First-principles data

[DFT-HSE06] Hf4 Mg3 Zr2 (P1̄, No. 2), pressurized to 1 GPa: calculated bandgap energy = 0.00 eV